Computed values

## glassy Si$_{21.9}$Na$_{12.1}$Al$_{6.5}$O$_{59.5}$
r2SCAN+rVV10 results
remark: a learned potential made the glass
harmonic c$_{V}$ at 100 K: 0.326 kJ/(kg K)
harmonic c$_{V}$ at 150 K: 0.485 kJ/(kg K)
harmonic c$_{V}$ at 200 K: 0.612 kJ/(kg K)
harmonic c$_{V}$ at 250 K: 0.715 kJ/(kg K)
harmonic c$_{V}$ at 300 K: 0.800 kJ/(kg K)
harmonic c$_{V}$ at 400 K: 0.926 kJ/(kg K)

## AlFeMg$_{2}$PO$_{3}$ (#129)
r2SCAN results
lowest zone-centre optical mode frequency: -218 cm^-1
frequency of the highest optical mode at q = 0 neglecting LO–TO splitting: 840 cm^-1

## Ge–a-LuTaO$_{4}$ interface
r2SCAN with hybrid band edges results
remark: a learned potential made the glass; this method failed its lab check
conduction band offset (CBO, barrier for electrons): 2.409 eV
valence band offset (VBO, barrier for holes): 2.942 eV

## MnRbIO$_{6}$ (#149)
r2SCAN shifted to the HSE06 gap results
static index of refraction (electronic only): 1.88
electronic contribution to the dielectric constant: 3.52
refractive index n (λ = 589 nm): 1.93
optical birefringence (λ → ∞): 0.158
birefringence at a wavelength of 589 nm: 0.183
reciprocal dispersive power: 24